Computed values

- TlNO2 [P3121]: DFT (r2SCAN) elastic stiffness C11 40.3 GPa, elastic stiffness C12 19.5 GPa, elastic stiffness C13 18.9 GPa, elastic stiffness C33 42.5 GPa, elastic stiffness C44 8.8 GPa, elastic stiffness C14 0.0 GPa
- K3Cu(CN)4 [R3c]: DFT (r2SCAN) largest linear electro-optic coefficient 1.93 pm/V, largest product of the cubed refractive index and the Pockels coefficient 7.62 pm/V, highest n³r normalized by the relative permittivity in the field direction 1.44 pm/V
- Cs2TlCa2F7 [I4/mmm]: DFT (r2SCAN) energy separation between the two highest valence bands 0.58 eV
- D019 ZrNi3: DFT (r2SCAN) CIELAB lightness L* 82, a* coordinate in CIELAB color space 0.00, b* coordinate in CIELAB colour space -1, metric chroma C*_ab 1
- Sc4ZrZn5 [P4/mmm]: DFT (r2SCAN) magnetic moment per atom 0.00 μ_B/atom
- YNi2GaSi [P4/nmm]: DFT (r2SCAN) shear modulus μ 56.2 GPa, Young's modulus E 148 GPa, Poisson's ratio 0.32, density 6.61 g/cm3, bulk modulus (K) 137 GPa, universal anisotropy factor A_U 0.49
- MoO3 [Pna21], S_O center, on the 4a site, fractional coordinates 0.2, 0.29, 0.46: r²SCAN with HSE06 band edges (remark: further charges may be stable) zero-phonon energy for hole capture at a centre of charge +2 2.21 eV, lattice relaxation energy for hole capture by the +2 charge state 1.11 eV, average vibrational quantum for hole capture by a center of charge +2 53 meV, classical barrier height E_b for nonradiative h⁺ capture at q = +2 0.27 eV, photoluminescence peak energy for radiative recombination of a valence-band hole with the defect in charge state +2 1.10 eV, emission bandwidth at room temperature for hole capture by a center of charge +2 0.65 eV
- Cs3Bi2NpSe6 [C2/m]: r²SCAN+rVV10 first-neighbor distance r(Bi–Se) 2.97 Å, first-neighbor distance r(Np–Se) 2.97 Å, first-neighbor distance r(Cs–Se) 3.57 Å
- Ti3NiAl2N [Fd-3m]: DFT (r2SCAN) dip position in the reflection spectrum 420 nm, dip reflectivity R_dip 42 %
- ordered Si0.5Ge0.5 [P3m1]: hybrid DFT (HSE06) enthalpy of formation 0.02 eV per atom
- ZnAlAsSe [R3m], H_i center, in the growth environment that most promotes this defect: r²SCAN with HSE06 band edges E_f(q = +1, E_F = E_VBM) 0.68 eV, E_f(q = -1, E_F = E_VBM) 3.44 eV
- Pd5Pt6Al [Cmmm]: DFT (r2SCAN) slope of ln(magnetic moment) vs. ln(volume) 18.6, bulk modulus (K) 224 GPa
- La3FeO6 [Cmc21]: r²SCAN+U, with HSE06's ε∞ highest zone-centre phonon wavenumber with the longitudinal-optical (LO) correction 644 cm^-1
- Am2GeMoO8 [I-4]: DFT (r2SCAN) computed min. direct gap 0.40 eV, bandgap calculated with spin–orbit coupling (SOC) 0.00 eV
- Nb4GaC2P [P-6m2]: DFT (r2SCAN) first-neighbor distance r(Nb–C) 2.18 Å, first-neighbor distance r(Nb–P) 2.55 Å, first-neighbor distance r(Nb–Ga) 2.82 Å
- amorphous As–Sb–Te (7 at.% As, 7 at.% Sb and 86 at.% Te): r²SCAN+rVV10 (remark: a learned potential made the glass; this method failed its lab check; its conductivities tend to be low) κ_AF(300 K) 0.146 W/(m·K), thermal diffusivity a (T = 300 K) 0.128 mm²/s